r2SCAN meta-GGA predicts that La3Bi5O8I4Br4 in Cmm2 has a clamped-ion permittivity ε_∞ computed with the r2SCAN functional of 5.44.
r2SCAN meta-GGA predicts that Zn₃MgO₄ in No. 8 has a clamped-ion permittivity ε_∞ computed with the r2SCAN functional of 3.80.
r2SCAN meta-GGA gives magnesite (MgCO3) in R-3c a clamped-ion permittivity ε_∞ computed with the r2SCAN functional of 2.66.
r2SCAN meta-GGA gives chalcopyrite GaAgTe₂ a clamped-ion permittivity ε_∞ computed with the r2SCAN functional of 10.00. In experiments on it, the electronic permittivity is 11 (along c, 300 K).
r2SCAN meta-GGA predicts that LiSiB₆ in No. 64 has a clamped-ion permittivity ε_∞ computed with the r2SCAN functional of 7.87.
r2SCAN meta-GGA predicts that Al₄GaSb₅ in No. 44 has a clamped-ion permittivity ε_∞ computed with the r2SCAN functional of 11.02.
r2SCAN meta-GGA gives BiKS₂ in No. 166 a clamped-ion permittivity ε_∞ computed with the r2SCAN functional of 6.95.
r2SCAN meta-GGA predicts that CaC₂ in No. 2 has a clamped-ion permittivity ε_∞ computed with the r2SCAN functional of 7.36.
r2SCAN meta-GGA predicts that GaTmO₃ in No. 62 has a clamped-ion permittivity ε_∞ computed with the r2SCAN functional of 4.12.
r2SCAN meta-GGA predicts that Na2C2O4 in P21/c has a clamped-ion permittivity ε_∞ computed with the r2SCAN functional of 2.30.
r2SCAN meta-GGA predicts that MoBeO₄ in No. 152 has a clamped-ion permittivity ε_∞ computed with the r2SCAN functional of 3.06.